| Compound | Space group | Theory | Perceptual lightness L* | a* (CIELAB colour) | b* (CIELAB color) | Metric chroma C*_ab |
|---|---|---|---|---|---|---|
| SnNiCoTi | F-43m, cubic | r2SCAN | 73 | -1 | -3 | 4 |
| MoNb2Zr | Immm, orthorhombic | r2SCAN | 80 | 1 | 3 | 3 |
| Pd4LaAs3 | P4/mmm, tetragonal | r2SCAN | 73 | 6 | 4 | 7 |
| GaIrCoHf | F-43m, cubic | r2SCAN | 71 | 0.00 | -5 | 5 |
| Au5Ga | Cmmm | r2SCAN | 84 | 3 | 8 | 9 |
| Ga7RhSr2 | P-4m2, tetragonal | r2SCAN | 82 | -4 | 3 | 5 |
| La2Y2CBi2 | I4/mmm, tetragonal | r2SCAN+rVV10 | 66 | -3 | -3 | 4 |
| ZnSiP | Cm, monoclinic | r2SCAN+rVV10 | 67 | 1 | -5 | 5 |
| Ru4Zr3P4 | Immm, orthorhombic | r2SCAN | 75 | 3 | 0.00 | 3 |
| Pt2Mg4LaBa | Amm2, orthorhombic | r2SCAN | 80 | 0.00 | 5 | 5 |
| Sr2Mg17 | R-3m | r2SCAN | 93 | -1 | 0.00 | 1 |
| NiCoTi4 | P4/mmm, tetragonal | r2SCAN | 80 | -2 | 5 | 5 |
| Sn6Ag6Ca | Immm, orthorhombic | r2SCAN | 87 | -1 | 2 | 2 |
| ZnNiCoFe | F-43m, cubic | r2SCAN | 81 | -4 | -5 | 7 |
| Y2In3Ge3 | Pmmm | r2SCAN | 86 | 1 | 1 | 1 |
| Cu4PtSi | C2/m, monoclinic | r2SCAN | 81 | 2 | 12 | 13 |
| Pt3Ag2 | P-3m1 | r2SCAN | 84 | 2 | 7 | 7 |
| W2Mo5 | R-3m | r2SCAN | 81 | 1 | -1 | 1 |
| Cu3Mg | P6_3/mmc, hexagonal | r2SCAN | 90 | 2 | 9 | 10 |
| Sc3RuGa3Sn2 | P-62m | r2SCAN | 76 | -1 | -6 | 6 |
| AuNi2La | Pmma, orthorhombic | r2SCAN | 78 | -1 | 2 | 2 |
| Ir8Mg | I4/mmm, tetragonal | r2SCAN | 87 | 1 | 3 | 3 |
| CuMnTi2 | P4/mmm, tetragonal | r2SCAN | 77 | 2 | -4 | 5 |
| Mg2ScY | P4/mmm, tetragonal | r2SCAN | 79 | 3 | -2 | 3 |
| Zn2Ag3La | Cmcm, orthorhombic | r2SCAN | 84 | -3 | 6 | 7 |
| BaMgZnGa | R3m | r2SCAN | 77 | 5 | -2 | 5 |
| Cd2Tb | P6/mmm, hexagonal | r2SCAN | 75 | 7 | 6 | 10 |
| La2Ga2Sn | P4/mbm | r2SCAN | 80 | 1 | 2 | 2 |
| La2Pt4AgAs3 | P-4m2 | r2SCAN | 73 | 0.00 | -1 | 1 |
| Pd3Y4Si | Pmm2, orthorhombic | r2SCAN | 77 | -2 | 8 | 8 |
| Y2Zn2Ga3 | Cmcm | r2SCAN | 80 | -2 | -1 | 2 |
| Pb2NiZr6 | P-62m, hexagonal | r2SCAN | 75 | 1 | 5 | 5 |